Calculations on amorphous iron-chromium-silicon-boron (72 at.% Fe, 6 at.% Cr, 6 at.% Si and 16 at.% B) with r²SCAN (remark: a learned potential made the glass; this method failed its lab check) yield a vibrational thermal conductivity κ_vib (300 K) of 0.93 W/mK.
Calculations on amorphous iron-zirconium-silicon-boron (62 at.% Fe, 10 at.% Zr, 20 at.% Si and 8 at.% B) with r²SCAN (remark: a learned potential made the glass; this method failed its lab check) yield a vibrational thermal conductivity κ_vib (300 K) of 0.74 W/mK.
With r²SCAN, we obtain for amorphous nickel-cobalt-hafnium (59 at.% Ni, 26 at.% Co and 15 at.% Hf) (remark: a learned potential made the glass; some cells are partly ordered; this method failed its lab check) a vibrational thermal conductivity κ_vib (300 K) of 0.73 W/mK.